Computed values

RbLuZnSe3 (space group Cmcm, orthorhombic)
functional: r²SCAN+rVV10
unit cell volume: 651.6 Å³
number of formula units Z: 4

W15Mo16Rh (space group F-43m, cubic)
functional: r²SCAN
conventional cell volume (Z = 4): 2010 Å³

VFe (space group P4mm, tetragonal)
functional: r²SCAN
volume of the conventional unit cell (10 atoms): 126.5 Å³

LiBiO2 (space group C2/c, monoclinic)
functional: GGA-PBEsol
unit cell volume (Z = 4): 239.9 Å³

KNaCu2S2 (space group Cm, monoclinic)
functional: r²SCAN
cell volume V: 475.7 Å³
number of formula units Z: 4

C18H18AuN6NaO2S6 (space group P-1, triclinic)
functional: r²SCAN+rVV10
unit cell volume (Z = 1): 610.5 Å³

InAlP2 (space group P-6m2, hexagonal)
functional: MACE-MPA-0 (machine-learned potential)
unit cell volume (4 atoms): 89.96 Å³

Ni3Al4 (space group C2/m, monoclinic)
functional: GGA-PBE
unit cell volume: 202.8 Å³
number of formula units Z: 2

Hf4C2SbP (space group P-6m2, hexagonal)
functional: HISS
unit cell volume: 128.6 Å³
number of atoms in the cell: 8
volume per atom: 16.07 Å³

ZrTa2Zn (space group Pmma)
functional: r²SCAN
unit cell volume (8 atoms): 146.2 Å³
volume per atom: 18.27 Å³

LaMoAsH (space group P4/nmm, tetragonal)
functional: r²SCAN
volume of the conventional unit cell (8 atoms): 143.2 Å³

Mg2CdHgS2Se2 (space group Pmm2)
functional: PET-OMAD-S (machine-learned potential)
conventional cell volume: 203.3 Å³
number of formula units Z: 1